Simulation summary

- Ca2Ir3AuGa4 (P-4m2): r2SCAN meta-GGA Ca 3d PDOS at EF (states/eV/Ca atom) 0.24, Ir 5d PDOS at EF (states/eV/Ir atom) 0.41, Au 5d PDOS at EF (states/eV/Au atom) 0.068, Ga 4s PDOS at EF (states/eV/Ga atom) 0.069, Ga 4p PDOS at EF (states/eV/Ga atom) 0.32
- La4S2Br3 (P-3m1): r²SCAN+rVV10 La 5d PDOS at EF (states/eV/La atom) 0.84, La 4f PDOS at EF (states/eV/La atom) 0.21, S 3p PDOS at EF (states/eV/S atom) 0.032, Br 4p PDOS at EF (states/eV/Br atom) 0.036
- Mn6Co5Ru (Immm): r2SCAN meta-GGA Mn 3d PDOS at EF (states/eV/Mn atom) 0.64, Co 3d PDOS at EF (states/eV/Co atom) 0.61, Ru 4d PDOS at EF (states/eV/Ru atom) 2.08
- La3Pd12Sn (P4/mmm): r2SCAN meta-GGA La 5d PDOS at EF (states/eV/La atom) 0.28, La 4f PDOS at EF (states/eV/La atom) 0.024, Pd 4d PDOS at EF (states/eV/Pd atom) 0.080, Sn 5s PDOS at EF (states/eV/Sn atom) 0.026, Sn 5p PDOS at EF (states/eV/Sn atom) 0.33
- La6AuS5 (C2/m): r²SCAN+rVV10 La 5d PDOS at EF (states/eV/La atom) 0.75, La 4f PDOS at EF (states/eV/La atom) 0.13, Au 5d PDOS at EF (states/eV/Au atom) 0.043, S 3p PDOS at EF (states/eV/S atom) 0.069
- BiTh2N2 (I4/mmm): r2SCAN meta-GGA Bi 6s PDOS at EF (states/eV/Bi atom) 0.010, Bi 6p PDOS at EF (states/eV/Bi atom) 0.52, Th 6d PDOS at EF (states/eV/Th atom) 0.045, Th 5f PDOS at EF (states/eV/Th atom) 0.039, N 2p PDOS at EF (states/eV/N atom) 0.024
- LaIr2GaSi (I4mm): r2SCAN meta-GGA La 5d PDOS at EF (states/eV/La atom) 0.77, La 4f PDOS at EF (states/eV/La atom) 0.081, Ir 5d PDOS at EF (states/eV/Ir atom) 0.29, Ga 4s PDOS at EF (states/eV/Ga atom) 0.031, Ga 4p PDOS at EF (states/eV/Ga atom) 0.29, Si 3p PDOS at EF (states/eV/Si atom) 0.22
- Ag3Zn3Ga (P-1): r2SCAN meta-GGA Ag 4d PDOS at EF (states/eV/Ag atom) 0.031, Zn 3d PDOS at EF (states/eV/Zn atom) 0.005, Ga 4s PDOS at EF (states/eV/Ga atom) 0.065, Ga 4p PDOS at EF (states/eV/Ga atom) 0.30